Compound	Symmetry	Theory	Remark	Result
PtO(SO₄)	P2₁/c	r2SCAN+rVV10	-	unit cell volume (28 atoms) 334.9 Å³
CoAgCu2	I4/mmm	SevenNet-0 (machine-learned potential)	not the ground state; doubtful: it relaxed to a cell whose proportions differ from the given one's by over 8%	unit-cell volume (Z = 2) 107.6 Å³
HfTiSi₄	Amm2	DFT (PBEsol)	-	unit-cell volume 179.1 Å³; number of formula units Z 2
RbKGe₂H₆	Pm	r2SCAN meta-GGA	-	unit cell volume 178.9 Å³; number of formula units Z 1
Li2Pd3TeO8	R-3m	DFT (PBE)	-	conventional cell volume (hexagonal axes) 520.9 Å³; number of atoms in the cell 42
PdWS₄	Imma	DFT (PBEsol)	-	volume of the unit cell 462.4 Å³; number of formula units Z 4; volume per atom 19.27 Å³
BeZnI4	I222	rVV10	-	unit-cell volume 429.7 Å³; number of formula units Z 2; volume per atom 35.81 Å³
MgZnO₂	Pmmn	BEEF-vdW	-	unit cell volume 80.16 Å³; number of formula units Z 2; volume per atom 10.02 Å³
Ba3Hg3As2P	P-6	DFT (PBE)	-	cell volume 269.6 Å³; number of formula units Z 1
Lu₄Mn₃O₁₀	I4/mmm	PBE+U	-	conventional cell volume (Z = 2) 405.6 Å³
MgY2Ag	P4/mmm	OFR2	-	cell volume V 99.14 Å³; number of formula units Z 1
Nb₃MoIr₄	Pmmm	r2SCAN meta-GGA	-	cell volume 124.6 Å³; number of atoms in the cell 8; volume per atom 15.58 Å³
Na₂MgGeO₄	Pc	r2SCAN meta-GGA	-	unit cell volume 213.4 Å³; number of formula units Z 2
calcite-type zinc carbonate	-	DFT (PBEsol)	-	cell volume V (hexagonal axes, Z = 6) 280.4 Å³
HfTiSnO₆	P312	PET-OMAD-S+D3(BJ) (machine-learned potential)	-	cell volume (9 atoms) 100.9 Å³
HfMnHg₂	P4/nmm	r2SCAN meta-GGA	-	unit cell volume 160.4 Å³; number of formula units Z 2
MoPt₃	I4/mmm	DFT (PBEsol)	-	volume of the conventional unit cell 119.4 Å³; number of atoms in the cell 8
In₂AlGaP₄	Cm	DFT (PBEsol)	-	cell volume V 726.0 Å³; number of formula units Z 4; volume per atom 22.69 Å³
Bi3AsS3	P21/m	DFT (PBEsol)	-	volume of the unit cell 369.4 Å³; number of atoms in the cell 14; volume per atom 26.39 Å³
SrCaRh2O6	C2/m	SevenNet-0 (machine-learned potential)	-	volume of the unit cell 480.0 Å³; number of formula units Z 4; volume per atom 12.00 Å³
Ca₄PdPt	C2/c	r2SCAN meta-GGA	-	conventional cell volume 672.0 Å³; number of formula units Z 4
calcium hexafluorotitanate	C2/m	r2SCAN meta-GGA	-	unit-cell volume 279.7 Å³; number of formula units Z 2
GaAlAsSb	P3m1	MS2	-	volume of the conventional unit cell 102.3 Å³; number of atoms in the cell 4
Ca2GaGeN	P21/m	r2SCAN meta-GGA	-	unit cell volume 201.4 Å³; number of formula units Z 2
Tl₂TeCl₄Br₂	I4/m	r2SCAN meta-GGA	-	unit-cell volume 552.8 Å³; number of atoms in the cell 18
PbB₂S₄	I422	r2SCAN meta-GGA	-	cell volume (14 atoms) 270.5 Å³
magnesium telluride	R-3m	r2SCAN+D3(BJ)	-	unit-cell volume (hexagonal axes) 393.5 Å³; number of formula units Z 6
C13H10ClNO	P-1	r2SCAN+rVV10	-	volume of the unit cell 508.0 Å³; number of formula units Z 2
anorpiment (arsenic trisulfide)	P-1	rVV10	-	unit-cell volume (Z = 4) 504.3 Å³
Au2InGaSe4	I-42m	DFT (PBEsol)	-	unit-cell volume 410.1 Å³; number of formula units Z 2
CuAgSn8	C222	HSE06 hybrid DFT	-	unit-cell volume 497.0 Å³; number of formula units Z 2
Cu₃NbTe₂Se₂	Cmm2	r2SCAN meta-GGA	-	unit cell volume (Z = 2) 393.1 Å³; volume per atom 24.57 Å³